Simulation summary

Calculations on orthorhombic Ti3Co2Si3 [Cmcm, orthorhombic] with r²SCAN yield a cell volume of 429.3 Å³, a number of formula units Z of 4 and a volume per atom of 13.41 Å³.
Calculations on orthorhombic V3AuC [Cmcm, orthorhombic] with r²SCAN yield a cell volume of 254.6 Å³ and a number of formula units Z of 4.
Calculations on tetragonal Na4IrO4 [I4/m, tetragonal] with PBE (remark: doubtful: the cell isn't fully relaxed) yield a cell volume (Z = 2) of 243.8 Å³ and a volume per atom of 13.55 Å³.
Calculations on monoclinic C20H12N4S4 [C2/c, monoclinic] with PET-OMat-S+D3(BJ) (machine-learned potential) yield a cell volume of 1748 Å³, a number of atoms in the cell of 160 and a volume per atom of 10.92 Å³.
With PBEsol, we obtain for tetragonal YGaN2 [I-42d, tetragonal] a cell volume (Z = 4) of 208.2 Å³.
Calculations on tetragonal Pd5SbGe [P4/mmm, tetragonal] with r²SCAN yield a cell volume (Z = 1) of 113.6 Å³.
Calculations on rhombohedral ScInN2 [R3m, rhombohedral] with LDA yield a cell volume (hexagonal axes) of 174.1 Å³ and a number of formula units Z of 3.
Calculations on CdGa20P20S [P3] with r2SCANh yield a cell volume (42 atoms) of 856.0 Å³.
Calculations on cubic RhOF [P213, cubic] with r²SCAN yield a cell volume (12 atoms) of 123.1 Å³.
With SevenNet-0 (machine-learned potential), we obtain for trigonal In2GaAs3 [P3m1, trigonal] a cell volume (Z = 1) of 166.3 Å³.
With PBEsol, we obtain for monoclinic Ba4Zn2As3P [Cm, monoclinic] a cell volume (20 atoms) of 580.8 Å³.
With rVV10, we obtain for monoclinic VSnPt2Se8 [C2/m, monoclinic] a cell volume of 552.0 Å³, a number of atoms in the cell of 24 and a volume per atom of 23.00 Å³.
Calculations on Cs3MnCl5 [I4/mcm] with PET-OMat-S (machine-learned potential) yield a cell volume (36 atoms) of 1338 Å³.
With r²SCAN, we obtain for La2Pt3Sn [P63/mmc] a cell volume of 291.7 Å³ and a number of atoms in the cell of 12.
With LDA, we obtain for tetragonal AgCd2GaSe4 [I-42m, tetragonal] a cell volume (16 atoms) of 412.1 Å³.
With r2SCAN+U, we obtain for orthorhombic Ni2HfO4 [Cmmm, orthorhombic] a cell volume of 158.1 Å³ and a number of atoms in the cell of 14.
With PBEsol, we obtain for tetragonal MgMo2Pt3 [P4/mmm, tetragonal] a cell volume of 90.34 Å³ and a number of formula units Z of 1.
With r²SCAN, we obtain for baddeleyite-type LuOF a cell volume of 159.6 Å³ and a number of formula units Z of 4.
With PBEsol, we obtain for monoclinic Cs2Ga2Bi2O [C2/m, monoclinic] a cell volume of 436.0 Å³ and a number of formula units Z of 2.
With HSE06, we obtain for CaMgSi [Pnma] a cell volume of 273.8 Å³, a number of atoms in the cell of 12 and a volume per atom of 22.82 Å³.
Calculations on CdP2 [I4122] with PBEsol+D3(BJ) yield a cell volume (Z = 4) of 249.4 Å³ and a volume per atom of 20.79 Å³.
Calculations on Sr2ZrTiO6 [P4mm] with PBEsol yield a cell volume (10 atoms) of 132.1 Å³.
With PBE, we obtain for cubic Mn3CuC [Pm-3m, cubic] a cell volume of 57.80 Å³ and a number of formula units Z of 1.
With PBEsol, we obtain for Al2B3N5 [R3m] a cell volume (hexagonal axes) of 230.2 Å³, a number of atoms in the cell of 30 and a volume per atom of 7.672 Å³.